Computed values

DFT (r2SCAN) gives V6CrGe (space group Pm-3) an average volume per atom of 13.2 A^3/atom.
hybrid DFT (HSE06) predicts that TaNb2N3 (space group R32) has an average volume per atom of 10.7 A^3/atom.
mBEEF predicts that CoFeNi (space group I4mm, no. 107) has an average volume per atom of 11.0 A^3/atom.
DFT (r2SCAN) predicts that RbPdH (space group Cmcm) has an average volume per atom of 24.3 A^3/atom.
DFT (r2SCAN) gives CKN<sub>3</sub>O<sub>2</sub> (space group P2<sub>1</sub>/c, no. 14) an average volume per atom of 14.7 A^3/atom.
DFT (PBEsol) gives PbTi2SnO6 (space group Amm2) (+2.4% biaxial strain in the (001) plane) an average volume per atom of 12.8 A^3/atom.
MACE-MPA-0 (machine-learned potential) gives MnNi2Al3 (space group P4/mmm) an average volume per atom of 12.4 A^3/atom.
DFT (r2SCAN) gives AuGa<sub>3</sub>La<sub>2</sub> (space group Fmmm, no. 69) an average volume per atom of 24.1 A^3/atom.
DFT (r2SCAN) gives Cs2AuCuTeSe (space group C2/m) (2 + 2 superlattice) an average volume per atom of 41.0 A^3/atom.
DFT (r2SCAN) gives Bi<sub>2</sub>Hf<sub>3</sub>PtZr<sub>3</sub> (space group P-62m, no. 189) an average volume per atom of 22.4 A^3/atom.
DFT (r2SCAN) gives La<sub>2</sub>(HPO<sub>3</sub>)<sub>3</sub>·H<sub>2</sub>O (space group C2/c, no. 15) an average volume per atom of 12.2 A^3/atom.
DFT (r2SCAN) gives Ca2MgRh5B2 (space group P4/mbm) an average volume per atom of 14.3 A^3/atom.